| Formula | Symmetry | Case | Method | Remark | Result | measured |
|---|---|---|---|---|---|---|
| LaCo3Zn2 | P6/mmm | - | r2SCAN | - | plasma frequency ω_p 4.45 eV; root-mean-square Fermi velocity 5.49 ×10⁵ m/s; ρ·λ 14.6 ×10⁻¹⁶ Ω m²; minimum plasma frequency 3.61 eV; Drude plasma energy (maximum over directions) 5.77 eV; best-axis ρλ 9.82 ×10⁻¹⁶ Ω m² | - |
| LuCu | Cmcm | - | r²SCAN+rVV10 | - | density 10.19 g cm⁻³; signed distance to the hull of all other phases (positive above) 22 meV per atom; atomisation energy per atom 4.62 eV per atom; electronic density of states at the Fermi level N(E_F) 0.73 per eV per atom | - |
| PdAuAg2In6 | P2 | on the lattice of PdAuAg2Sn6 | r2SCAN | - | DOS near E_F (about ±0.2 eV) 0.386 states/eV per atom | - |
| Cu2InBS4 | I-4 | - | a search for surface states (r²SCAN) | - | computed E_g(surface, semilocal) 1.52 eV | - |
| Mg2CdPt3Zn2 | Immm | - | HSE06 | - | lowest optical phonon frequency at Γ (imaginary shown as negative) 66.72 cm⁻¹ | - |
| Lu5Ir3 | P63/mcm | - | r2SCAN | - | elastic stiffness constant C11 169 GPa; elastic stiffness constant C12 97.3 GPa; elastic stiffness constant C13 67.9 GPa; elastic stiffness constant C33 145 GPa; elastic stiffness constant C44 33.9 GPa | - |
| Zr2PdPtGe2 | Pmc21 | - | PBEsol | - | formation enthalpy -1.03 eV per atom | - |
| BaSrAuN | Cmcm | electrons as charge carriers | HSE06 + SOC | - | maximum S²σ/τ at 300 K 6.0 ×10¹⁰ W/(m K² s); maximum S²σ/τ at 600 K 14 ×10¹⁰ W/(m K² s); maximum S²σ/τ at 900 K 20 ×10¹⁰ W/(m K² s) | - |
| YLaInSn | F-43m | on the lattice of CaLaInSn | PBEsol | - | lowest optical phonon frequency at Γ (imaginary shown as negative) 99.72 cm⁻¹ | - |
| PbGa2UCl8 | P2/m | - | r²SCAN+rVV10 | - | computed E_gap 1.07 eV | - |
| K2Ni12As7 | P-6 | - | r2SCAN | - | CIELAB lightness L* 79; CIELAB a* -1; yellowness (b*) 12; chroma C* 12 | - |
| orthorhombic strontium hafnate | Pnma | - | r2SCAN | - | density 7.64 g cm⁻³; signed distance to the hull of all other phases (positive above) -49 meV per atom; atomisation energy per atom 6.99 eV per atom | density = 7.6 g/cm³ (orthorhombic perovskite) |
| RaAuSeF | P4/nmm | - | HSE06 | - | lowest optical phonon frequency at Γ (imaginary shown as negative) -55.27 cm⁻¹ | - |
| Cu2GaAlSe4 | I-4 | free holes | r²SCAN + SOC | The undoped crystal's own electrons and holes change the coefficient by 10 μV/K or more up to 10¹⁸ per cm³ at 900 K, and the second set's often at heavier doping and lower temperature too. Those values hang on the gap, and on giving electrons and holes the same relaxation time. r2SCAN usually makes a gap too narrow. HSE06 gives these bands a gap of 1.73 eV | maximum PF/τ at 300 K with a Seebeck coefficient of at least 100 μV/K in magnitude 12 ×10¹⁰ W/(m K² s) | - |
| MgCd2Se3 | Imm2 | - | r²SCAN+rVV10 | - | elastic stiffness constant C11 78.6 GPa; elastic stiffness constant C12 33.0 GPa; elastic stiffness constant C13 47.2 GPa; elastic stiffness constant C22 78.0 GPa; elastic stiffness constant C23 46.8 GPa; elastic stiffness constant C33 63.5 GPa | - |
| LiHg2AlSe4 | I-4 | +3% biaxial strain in the (110) plane, other dimensions held | r2SCAN | - | lowest optical phonon frequency at Γ (imaginary shown as negative) 27.72 cm⁻¹ | - |